BaBi₃ in Pm3̄m, cubic
functional: r²SCAN+rVV10
E_f: -0.56 eV/atom